DFT results

We ran r2SCAN on CdP4 in P21/c and found that its average nearest-neighbor distance at the 6-coordinate Cd site is 2.788 Å.